CdMoTeO6 (P-421m) by r2SCAN+rVV10 → E above hull 9 meV per atom, cohesion energy 4.67 eV per atom, ρ_calc 5.76 g/cm³, formation energy per atom including spin-orbit coupling -1.673 eV per atom; vs measured: density = 5.59 g/cm³ (tetragonal, directly measured density)
Rb4AgAuAs2 (C2/m, monoclinic) by r2SCAN+rVV10 → E above hull 0.0 meV per atom, cohesion energy 2.58 eV per atom, ρ_calc 5.20 g/cm³, formation energy per atom including spin-orbit coupling -0.525 eV per atom
KBiCuCl5 (C2/c, monoclinic) by r2SCAN+rVV10 → E above hull 43 meV per atom, cohesion energy 3.11 eV per atom, ρ_calc 3.61 g/cm³, formation energy per atom including spin-orbit coupling -1.291 eV per atom
CsTlCo2Br8 (P-1, triclinic) by r2SCAN+U+rVV10 → E above hull 160 meV per atom, ρ_calc 4.46 g/cm³, formation energy per atom including spin-orbit coupling -0.729 eV per atom
C6H9NO6 (Cc, monoclinic) by r2SCAN+rVV10 → E above hull 154 meV per atom, cohesion energy 4.72 eV per atom, ρ_calc 1.75 g/cm³
Ca2GaSbO6 (P2_1/c, monoclinic) by DFT-r2SCAN → E above hull 0.0 meV per atom, cohesion energy 5.15 eV per atom, ρ_calc 5.33 g/cm³, formation energy per atom including spin-orbit coupling -2.484 eV per atom
AgHg3F7 (C2/m, monoclinic) by DFT-r2SCAN → E above hull 51 meV per atom, cohesion energy 2.43 eV per atom, ρ_calc 8.13 g/cm³, formation energy per atom including spin-orbit coupling -1.462 eV per atom
CsTl2V3F12 (R-3m, rhombohedral) by r2SCAN+U → E above hull 23 meV per atom, ρ_calc 4.99 g/cm³, formation energy per atom including spin-orbit coupling -2.916 eV per atom